Calculated properties

- LaY4S6 [Cmcm]: DFT-HSE06 calculated band gap 0.00 eV
- CaAg2Ga2 [P4/nmm, tetragonal]: DFT-r2SCAN mean Ca Bader volume 14.9 Å³, mean Ag Bader volume 23.8 Å³, mean Ga Bader volume 20.0 Å³
- TaSi [Pnma, orthorhombic], +1% uniaxial strain along [001]: SevenNet-0 (machine-learned potential) lowest zone-centre optic mode frequency (negative when imaginary) 42.54 cm⁻¹
- CuZnRhO4 [Imma, orthorhombic]: DFT-r2SCAN mean onsite force constant of the copper atoms 251 N/m, mean onsite force constant of the zinc atoms 147 N/m, mean onsite force constant of the rhodium atoms 543 N/m, mean onsite force constant of the oxygen atoms 211 N/m